DFT results

We ran DFT-r2SCAN on Ti4Nb3Al9 [P4/mmm] and found that its volume of the unit cell is 258.9 Å³ and its number of atoms in the cell is 16.
We ran HSE06+D3(BJ) on ordered Zr₀.₂₅Ti₀.₇₅Se₂ [R3̄m, #166] and found that its volume of the unit cell (hexagonal axes) is 787.5 Å³, its number of atoms in the cell is 36 and its volume per atom is 21.88 Å³.
When K₂BeC₄ [I4̄2d, #122] is calculated with DFT-r2SCAN, the volume of the unit cell is 496.4 Å³, the number of formula units Z is 4 and the volume per atom is 17.73 Å³.
We ran DFT-PBE on NiFe [I41/amd] and found that its volume of the unit cell is 91.02 Å³, its number of atoms in the cell is 8 and its volume per atom is 11.38 Å³.
When VMoPt4 [Pmmm] is calculated with DFT-HSE06, the volume of the unit cell is 87.43 Å³ and the number of formula units Z is 1.
When B1 rubidium chloride is calculated with DFT-PBEsol, the volume of the unit cell (Z = 4) is 280.6 Å³.
We ran DFT-r2SCAN on Sr₂FeAuS₄ [C2/c, #15] and found that its volume of the unit cell is 1583 Å³ and its number of atoms in the cell is 64.
When NaAgBi₂O₆ [R3, #146] is calculated with PW91, the volume of the unit cell (hexagonal axes, 30 atoms) is 462.4 Å³.
We ran r2SCAN+D4 on Na3Sr3Sb2Bi [P-62m] and found that its volume of the unit cell is 289.0 Å³ and its number of formula units Z is 1.
We ran DFT-PBEsol on Sc₃Co₆In₂Ga [C2/m, #12] and found that its volume of the unit cell (24 atoms) is 331.2 Å³ and its volume per atom is 13.80 Å³.
We ran DFT-r2SCAN on CaNbF6 [C2/m] and found that its volume of the unit cell (Z = 2) is 302.1 Å³ and its volume per atom is 18.88 Å³.
We ran DFT-r2SCAN on Cs4CaF6 [R-3m] and found that its volume of the unit cell (hexagonal axes) is 834.6 Å³ and its number of formula units Z is 3.
We ran DFT-r2SCAN on Au₂In [Pnma, #62] and found that its volume of the unit cell is 235.1 Å³, its number of formula units Z is 4 and its volume per atom is 19.59 Å³.
We ran DFT-HSE06 on Mg₂CuN₂ [C2/m, #12] and found that its volume of the unit cell is 253.2 Å³ and its number of formula units Z is 4.
When 1T-iridium ditelluride is calculated with optB88-vdW, the volume of the unit cell (Z = 1) is 78.49 Å³.
When gray elemental selenium is calculated with BLYP (remark: it relaxed far from the starting structure), the volume of the unit cell is 356.0 Å³, the number of atoms in the cell is 3 and the volume per atom is 118.7 Å³.
We ran DFT-r2SCAN on Li2ZnSeS [P3m1] and found that its volume of the unit cell is 89.25 Å³ and its number of atoms in the cell is 5.
We ran DFT-r2SCAN on K₂SrBe₂Cl₈ [R3̄m, #166] and found that its volume of the unit cell (hexagonal axes) is 957.1 Å³ and its number of atoms in the cell is 39.
We ran DFT-r2SCAN on TaNbB₃ [Cmcm, #63] and found that its volume of the unit cell is 200.2 Å³ and its number of formula units Z is 4.
When TiCuBe [Imma] is calculated with DFT-r2SCAN, the volume of the unit cell (12 atoms) is 146.5 Å³ and the volume per atom is 12.21 Å³.
We ran DFT-r2SCAN on lithium tetrachlorogallate [P2₁/c, #14] and found that its volume of the unit cell (24 atoms) is 593.3 Å³.
When VFeO₃ [R32, #155] is calculated with DFT-PBEsol, the volume of the unit cell (hexagonal axes) is 293.1 Å³, the number of formula units Z is 6 and the volume per atom is 9.769 Å³.
When CaScCu2Pb2 [P-3m1] is calculated with r2SCAN+SOC, the volume of the unit cell (6 atoms) is 132.0 Å³ and the volume per atom is 21.99 Å³.
When Lu₂Sc₂S₃O₄ [Amm2, #38] is calculated with DFT-r2SCAN, the volume of the unit cell is 329.4 Å³ and the number of formula units Z is 2.